crystal  space group  case  method  result
SrMg2Au4Al  #166  point defect Al_Au[0] (13-fold site), 32-atom cell  r²SCAN  density of states within about 0.4 eV of the Fermi level 0.341 states/eV per atom
A15 Ta3Au  #223  point defect Ru_Au, 1 in 8  rev-vdW-DF2  density of states within about 0.4 eV of the Fermi level 1.032 states/eV per atom
TiMoNi2Al4  #25  point defect Vac_Ni[0] (next to 6 Al, 4 Ni and 2 Ti), 32-atom cell  HSE  density of states within about 0.4 eV of the Fermi level 0.415 states/eV per atom
Cd2SnPbBi4  #82  -  SCAN  density of states within about 0.4 eV of the Fermi level 0.238 states/eV per atom
Ti6CuRhPt4  Cmmm  -  HISS  density of states within about 0.4 eV of the Fermi level 0.688 states/eV per atom
Zr4CoGa  #124  -  r2SCAN+rVV10  density of states within about 0.4 eV of the Fermi level 1.188 states/eV per atom
Y4Ni2SiGe3  #8  -  WC  density of states within about 0.4 eV of the Fermi level 0.648 states/eV per atom
NbMo7  P4/mmm  W substituting for Nb, 1 in 4  r²SCAN  density of states within about 0.4 eV of the Fermi level 0.523 states/eV per atom
Ba4SnP  P4/mmm  neutral Sn vacancy, 24-atom cell  r²SCAN  density of states within about 0.4 eV of the Fermi level 0.682 states/eV per atom
CaCu4SbAs  #65  -  GGA-PBEsol  density of states within about 0.4 eV of the Fermi level 0.247 states/eV per atom
CrSnO2  #194  point defect Cr_i[0], 32-atom cell  HSE  density of states within about 0.4 eV of the Fermi level 0.119 states/eV per atom; spin polarisation near the Fermi level 17.86 %; net spin moment of the cell 27.51 μB; largest spin moment on one atom 3.164 μB
Hf3Zr3PtPd  #146  1 + 1 superlattice  GGA-PBEsol  density of states within about 0.4 eV of the Fermi level 1.082 states/eV per atom
CaSn2Cd3O6  #99  -  r2SCAN+D3(BJ)  density of states within about 0.4 eV of the Fermi level 0.124 states/eV per atom
Sc10As3Se3  #189  point defect Vac_Se[0], 32-atom cell  MS-PBEl  density of states within about 0.4 eV of the Fermi level 0.785 states/eV per atom
Ti2CuSn  #123  point defect Pd_Cu, 1 in 8  HSE12s  density of states within about 0.4 eV of the Fermi level 0.740 states/eV per atom
Sn2GeSi  P-3m1  -  GGA-PBEsol  density of states within about 0.4 eV of the Fermi level 0.267 states/eV per atom
Co2PtAl3  #123  -  r²SCAN  density of states within about 0.4 eV of the Fermi level 0.358 states/eV per atom
Mg2RhIn3  #51  point defect N_i[0], 24-atom cell  AM05  density of states within about 0.4 eV of the Fermi level 0.334 states/eV per atom
Ba2SrPd4Sn3  #115  point defect Vac_Sn[0] (5-fold site), 30-atom cell  SG4  density of states within about 0.4 eV of the Fermi level 0.610 states/eV per atom
PdCu3Au  Cm  -  r²SCAN  density of states within about 0.4 eV of the Fermi level 0.310 states/eV per atom
NbRuGe  #187  point defect Ru_Ge[0], 36-atom cell  optB88-vdW  density of states within about 0.4 eV of the Fermi level 0.672 states/eV per atom
BaGa2Ge2  #164  point defect Cu_Ge, 16.7% Cu  GGA-PBEsol  density of states within about 0.4 eV of the Fermi level 0.359 states/eV per atom
SrAg2GaSn  #44  point defect Ag_Ga[0], 25-atom cell  r2SCAN+SOC  density of states within about 0.4 eV of the Fermi level 0.387 states/eV per atom
SrLa3Zn2  #123  point defect Mg_Zn, 1 in 8  HSEsol  density of states within about 0.4 eV of the Fermi level 0.884 states/eV per atom
BaFeO3  #221  point defect Y_Ba, 1 in 7  r²SCAN  density of states within about 0.4 eV of the Fermi level 0.191 states/eV per atom; spin polarisation near the Fermi level 5.15 %; net spin moment of the cell 27.93 μB; largest spin moment on one atom 3.431 μB
WMo2Al  #225  point defect Hg_Al, 25% Hg  SCAN  density of states within about 0.4 eV of the Fermi level 0.740 states/eV per atom
Pd3PtS8  #12  -  r²SCAN  density of states within about 0.4 eV of the Fermi level 0.522 states/eV per atom
SrIr2Si2  I4/mmm  neutral N interstitial, 25-atom cell  r2SCAN+SOC  density of states within about 0.4 eV of the Fermi level 0.291 states/eV per atom
Co3PdPt2  #38  spins alternating (110) planes  HSE  density of states within about 0.4 eV of the Fermi level 0.395 states/eV per atom; largest spin moment on one atom 2.433 μB
CoRu3Ni3  #44  -  r²SCAN  density of states within about 0.4 eV of the Fermi level 1.146 states/eV per atom; spin polarisation near the Fermi level -20.75 %; largest spin moment on one atom 2.062 μB
La4Li4SiGe3  C2  on the lattice of La4Zn4SiGe3  DFT-LDA  density of states within about 0.4 eV of the Fermi level 0.872 states/eV per atom
RhPt3  I4/mmm  Au substituting for Rh, 1 in 8  GGA-PBEsol  density of states within about 0.4 eV of the Fermi level 1.556 states/eV per atom